Calculations on Co3Pt2Cu3Al8 (Pmm2) with DFT (PBEsol) yield a cell volume (16 atoms) of 202.3 Å³.

With r2SCAN meta-GGA, we obtain for cinnabar-type HgTe a unit cell volume of 196.4 Å³ and a number of atoms in the cell of 6.